Simulation summary

Fe2Co2Ga in R-3m
functional: LDA
min. optical phonon freq. at Γ (imag. as negative): 200.8 cm^-1

La2SiP in Cmcm
functional: r²SCAN+rVV10
plasma frequency: 2.28 eV
root mean square (RMS) electron velocity on the Fermi surface: 3.60 ×10⁵ m/s
resistivity–mean free path product (ρλ): 35.0 ×10⁻¹⁶ Ω m²
ωp,min: 1.62 eV
Drude plasma energy (maximum over directions): 2.86 eV
resistivity scaling figure of merit ρλ for the best axis: 22.5 ×10⁻¹⁶ Ω m²

BiSc6O12 in R-3
functional: r2SCAN
product of resistivity and electron mean free path along the least favourable axis: 91.3 ×10⁻¹⁶ Ω m²
spin polarization P of the electric current: -98 %

ordered GeS1.5Se0.5 in Cm
functional: HSE06+D3(BJ)
effective mass of electrons: 0.55 mₑ

Ni(111) on Ca-ended CaTiO3(010) (orthorhombic perovskite structure)
functional: r²SCAN+rVV10
remark: this method failed a lab check: a work of adhesion's change between two substrates
work of separation W_sep: 1.19 J/m^2
work of adhesion (lesser of the work of separation and twice the metal surface energy): 1.19 J/m^2
equilibrium wetting angle θeq: 121 deg

ordered LiCl0.75Br0.25 in Pm-3m, +1.2% biaxial strain parallel to (001)
functional: HSE06+BSE
ground-state direct-exciton binding energy: 0.680 eV
energy of the lowest optically active exciton: 6.514 eV
BSE refractive index at 589 nm: 1.891

Li(N2H4)2(BH4) in Pca21
functional: r²SCAN+rVV10
effective mass of electrons: 2.00 mₑ

La2Ru2Al in Cmce
functional: r2SCAN
perceptual lightness L*: 79
a*: 0.00
CIELAB b*: 1
CIELAB chroma C*: 1

Hf3Ru4Bi (110) surface in Im-3m
functional: RPBE
adsorption energy of intact N2 (RPBE): -0.90 eV

ordered Hf0.5Ti0.5N (110) surface in P4/mmm
functional: r²SCAN+rVV10
surface energy σ: 1.87 J/m^2

MgSi2B12 in Pnma, at a temperature of 300 K
functional: r2SCAN
median mean free path (MFP) of heat-conducting phonons: 190 nm
median phonon group velocity (heat-carrying modes): 7.2 km/s
median heat-carrier lifetime: 22 ps

NiP5O14 in P2_1/c
functional: r²SCAN+U shifted to the HSE06 gap
calculated energy difference ΔE (absorption onset minus band gap): 0.02 eV
E_onset (direct absorption, α = 10/μm): 0.95 eV
optical absorption coefficient for vertical transitions at a wavelength of 589 nm: 1.7 per μm
ideal solar cell efficiency for a 0.5 μm thick absorber with direct absorption only: 26.9 %